Simulation summary

CaFeSiO5 (C2/c)
functional: r2SCAN+U
main component Vzz of the EFG tensor at Ca: 4.52 ×10²¹ V/m²
EFG asymmetry parameter η at the Ca site: 0.04
Ca quadrupolar coupling constant CQ (absolute value): 4.46 MHz
highest zero-field quadrupole resonance frequency of the Ca nuclei: 0.956 MHz
main component Vzz of the EFG tensor at Fe: -2.02 ×10²¹ V/m²
EFG asymmetry parameter η at the Fe site: 1

Na2HfSi2O7 (P-1)
functional: r²SCAN
main component Vzz of the EFG tensor at Hf: -8.82 ×10²¹ V/m²
EFG asymmetry parameter η at the Hf site: 0.98
Hf quadrupolar coupling constant CQ (absolute value): 719 MHz
highest zero-field quadrupole resonance frequency of the Hf nuclei: 138 MHz

K2AgCdBr6 (P2_1/c)
functional: r2SCAN+rVV10
main component Vzz of the EFG tensor at Cd: -10.4 ×10²¹ V/m²
EFG asymmetry parameter η at the Cd site: 0.33

Ca2Ni3 (Cmce)
functional: r²SCAN
main component Vzz of the EFG tensor at Ca: -2.31 ×10²¹ V/m²
EFG asymmetry parameter η at the Ca site: 0.64
Ca quadrupolar coupling constant CQ (absolute value): 2.28 MHz
highest zero-field quadrupole resonance frequency of the Ca nuclei: 0.467 MHz

Sr2Pd2GaAl (Ibam)
functional: r²SCAN
main component Vzz of the EFG tensor at Al: 0.71 ×10²¹ V/m²
EFG asymmetry parameter η at the Al site: 0.79
Al quadrupolar coupling constant CQ (absolute value): 2.53 MHz
highest zero-field quadrupole resonance frequency of the Al nuclei: 0.693 MHz

Sr3Pd20P6 (Fm-3m)
functional: r²SCAN
main component Vzz of the EFG tensor at P: 0.25 ×10²¹ V/m²
EFG asymmetry parameter η at the P site: 0.00

LaScAu4 (P4/mmm)
functional: r²SCAN
main component Vzz of the EFG tensor at La: -5.94 ×10²¹ V/m²
EFG asymmetry parameter η at the La site: 0.00
La quadrupolar coupling constant CQ (absolute value): 29.6 MHz
highest zero-field quadrupole resonance frequency of the La nuclei: 6.34 MHz
main component Vzz of the EFG tensor at Sc: -0.83 ×10²¹ V/m²
EFG asymmetry parameter η at the Sc site: 0.00

Li2Ag2Au2InAl (P-4m2)
functional: r²SCAN
main component Vzz of the EFG tensor at Ag: 1.04 ×10²¹ V/m²
main component Vzz of the EFG tensor at In: -1.73 ×10²¹ V/m²
EFG asymmetry parameter η at the In site: 0.00
In quadrupolar coupling constant CQ (absolute value): 32.2 MHz
highest zero-field quadrupole resonance frequency of the In nuclei: 5.37 MHz

Sc3RhGa3Si2 (P-62m)
functional: r²SCAN
main component Vzz of the EFG tensor at Sc: 1.35 ×10²¹ V/m²
EFG asymmetry parameter η at the Sc site: 0.03
Sc quadrupolar coupling constant CQ (absolute value): 7.20 MHz
highest zero-field quadrupole resonance frequency of the Sc nuclei: 1.54 MHz
main component Vzz of the EFG tensor at Rh: 3.92 ×10²¹ V/m²
EFG asymmetry parameter η at the Rh site: 0.00

Ag4PdF5 (I4/m)
functional: r²SCAN
main component Vzz of the EFG tensor at Ag: 4.61 ×10²¹ V/m²
EFG asymmetry parameter η at the Ag site: 0.46

CeCuSn (P6_3mc)
functional: r²SCAN
main component Vzz of the EFG tensor at Cu: 2.68 ×10²¹ V/m²
EFG asymmetry parameter η at the Cu site: 0.00
Cu quadrupolar coupling constant CQ (absolute value): 14.2 MHz
highest zero-field quadrupole resonance frequency of the Cu nuclei: 7.12 MHz
main component Vzz of the EFG tensor at Sn: 4.91 ×10²¹ V/m²
EFG asymmetry parameter η at the Sn site: 0.02

LaYCu (I4mm)
functional: r²SCAN
main component Vzz of the EFG tensor at La: -10.3 ×10²¹ V/m²
EFG asymmetry parameter η at the La site: 0.00
La quadrupolar coupling constant CQ (absolute value): 51.1 MHz
highest zero-field quadrupole resonance frequency of the La nuclei: 10.9 MHz
main component Vzz of the EFG tensor at Y: 2.51 ×10²¹ V/m²
EFG asymmetry parameter η at the Y site: 0.00

CsNdHgSe3 (Cmcm)
functional: r2SCAN+rVV10
main component Vzz of the EFG tensor at Cs: 3.97 ×10²¹ V/m²
EFG asymmetry parameter η at the Cs site: 0.01
Cs quadrupolar coupling constant CQ (absolute value): 0.329 MHz
highest zero-field quadrupole resonance frequency of the Cs nuclei: 0.070 MHz

Sr2SnSe3F2 (Pnma)
functional: r²SCAN
main component Vzz of the EFG tensor at Sr: 3.65 ×10²¹ V/m²
EFG asymmetry parameter η at the Sr site: 0.11
Sr quadrupolar coupling constant CQ (absolute value): 26.9 MHz
highest zero-field quadrupole resonance frequency of the Sr nuclei: 4.48 MHz
main component Vzz of the EFG tensor at Sn: -13.3 ×10²¹ V/m²
EFG asymmetry parameter η at the Sn site: 0.42

Zr3Co6Ga2 (Im-3m)
functional: r²SCAN
main component Vzz of the EFG tensor at Zr: 1.69 ×10²¹ V/m²
EFG asymmetry parameter η at the Zr site: 0.00
Zr quadrupolar coupling constant CQ (absolute value): 7.20 MHz
highest zero-field quadrupole resonance frequency of the Zr nuclei: 2.16 MHz
main component Vzz of the EFG tensor at Co: -1.45 ×10²¹ V/m²
EFG asymmetry parameter η at the Co site: 0.15

HfNbO4 (P2_1/c)
functional: r²SCAN
main component Vzz of the EFG tensor at Hf: 20.3 ×10²¹ V/m²
EFG asymmetry parameter η at the Hf site: 0.14
Hf quadrupolar coupling constant CQ (absolute value): 1653 MHz
highest zero-field quadrupole resonance frequency of the Hf nuclei: 354 MHz
main component Vzz of the EFG tensor at Nb: -5.50 ×10²¹ V/m²
EFG asymmetry parameter η at the Nb site: 0.37

Ag6Zn5Sn (P2/m)
functional: r²SCAN
main component Vzz of the EFG tensor at Sn: -5.48 ×10²¹ V/m²
EFG asymmetry parameter η at the Sn site: 0.24

Ba8Au2InN (Cmmm)
functional: r²SCAN
main component Vzz of the EFG tensor at In: -13.4 ×10²¹ V/m²
EFG asymmetry parameter η at the In site: 0.17
In quadrupolar coupling constant CQ (absolute value): 249 MHz
highest zero-field quadrupole resonance frequency of the In nuclei: 41.4 MHz
main component Vzz of the EFG tensor at N: 0.46 ×10²¹ V/m²
EFG asymmetry parameter η at the N site: 0.78

YBiO2S (P3m1)
functional: r²SCAN
main component Vzz of the EFG tensor at Y: -0.58 ×10²¹ V/m²
EFG asymmetry parameter η at the Y site: 0.00
main component Vzz of the EFG tensor at Bi: -10.1 ×10²¹ V/m²
EFG asymmetry parameter η at the Bi site: 0.00
Bi quadrupolar coupling constant CQ (absolute value): 103 MHz
highest zero-field quadrupole resonance frequency of the Bi nuclei: 17.2 MHz

LaPdPtIn2 (P4/nmm)
functional: r²SCAN
main component Vzz of the EFG tensor at La: 5.68 ×10²¹ V/m²
EFG asymmetry parameter η at the La site: 0.00
La quadrupolar coupling constant CQ (absolute value): 28.3 MHz
highest zero-field quadrupole resonance frequency of the La nuclei: 6.07 MHz
main component Vzz of the EFG tensor at Pd: 5.48 ×10²¹ V/m²
EFG asymmetry parameter η at the Pd site: 0.00

Hf6IrSb2 (P-62m)
functional: r²SCAN
main component Vzz of the EFG tensor at Sb: -1.69 ×10²¹ V/m²
EFG asymmetry parameter η at the Sb site: 0.00
Sb quadrupolar coupling constant CQ (absolute value): 22.2 MHz
highest zero-field quadrupole resonance frequency of the Sb nuclei: 6.65 MHz

LaZnZr2N4 (Cmcm)
functional: r²SCAN
main component Vzz of the EFG tensor at La: 6.34 ×10²¹ V/m²
EFG asymmetry parameter η at the La site: 0.03
La quadrupolar coupling constant CQ (absolute value): 31.6 MHz
highest zero-field quadrupole resonance frequency of the La nuclei: 6.77 MHz
main component Vzz of the EFG tensor at Zn: -0.51 ×10²¹ V/m²
EFG asymmetry parameter η at the Zn site: 0.83

Li3YI6 (C2)
functional: r2SCAN+rVV10
main component Vzz of the EFG tensor at Y: -0.74 ×10²¹ V/m²
EFG asymmetry parameter η at the Y site: 0.42

LuHSe (P-6m2)
functional: r²SCAN
main component Vzz of the EFG tensor at Lu: 6.66 ×10²¹ V/m²
EFG asymmetry parameter η at the Lu site: 0.00
Lu quadrupolar coupling constant CQ (absolute value): 562 MHz
highest zero-field quadrupole resonance frequency of the Lu nuclei: 120 MHz
main component Vzz of the EFG tensor at H: -0.52 ×10²¹ V/m²
EFG asymmetry parameter η at the H site: 0.00

Mn2(SO4)3 (R-3)
functional: r2SCAN+U
main component Vzz of the EFG tensor at S: 3.06 ×10²¹ V/m²
EFG asymmetry parameter η at the S site: 0.91
S quadrupolar coupling constant CQ (absolute value): 5.13 MHz
highest zero-field quadrupole resonance frequency of the S nuclei: 2.90 MHz

PdRhSe4 (P2/m)
functional: r2SCAN+rVV10
main component Vzz of the EFG tensor at Rh: 3.46 ×10²¹ V/m²
EFG asymmetry parameter η at the Rh site: 0.06

MnCo5 (P4/mmm)
functional: r²SCAN
main component Vzz of the EFG tensor at Mn: 0.64 ×10²¹ V/m²
EFG asymmetry parameter η at the Mn site: 0.00
Mn quadrupolar coupling constant CQ (absolute value): 5.13 MHz
highest zero-field quadrupole resonance frequency of the Mn nuclei: 1.54 MHz

Y3Mg3Ag2 (P-62m)
functional: r²SCAN
main component Vzz of the EFG tensor at Ag: 5.89 ×10²¹ V/m²
EFG asymmetry parameter η at the Ag site: 0.00

Ni9IrGe2 (P4/mmm)
functional: r²SCAN
main component Vzz of the EFG tensor at Ge: -0.17 ×10²¹ V/m²
EFG asymmetry parameter η at the Ge site: 0.00
Ge quadrupolar coupling constant CQ (absolute value): 0.789 MHz
highest zero-field quadrupole resonance frequency of the Ge nuclei: 0.131 MHz

BaYMgNbO6 (P1)
functional: r²SCAN
main component Vzz of the EFG tensor at Ba: -10.2 ×10²¹ V/m²
EFG asymmetry parameter η at the Ba site: 0.22
Ba quadrupolar coupling constant CQ (absolute value): 58.4 MHz
highest zero-field quadrupole resonance frequency of the Ba nuclei: 29.4 MHz
main component Vzz of the EFG tensor at Y: -4.59 ×10²¹ V/m²
EFG asymmetry parameter η at the Y site: 0.51

SrEuVO2Br2 (I4mm)
functional: r2SCAN+U
main component Vzz of the EFG tensor at O: 1.59 ×10²¹ V/m²
EFG asymmetry parameter η at the O site: 0.42
O quadrupolar coupling constant CQ (absolute value): 0.982 MHz
highest zero-field quadrupole resonance frequency of the O nuclei: 0.285 MHz

Ca2CeHfAs4 (P2/m)
functional: r²SCAN
main component Vzz of the EFG tensor at Hf: -4.63 ×10²¹ V/m²
EFG asymmetry parameter η at the Hf site: 0.23
Hf quadrupolar coupling constant CQ (absolute value): 377 MHz
highest zero-field quadrupole resonance frequency of the Hf nuclei: 80.4 MHz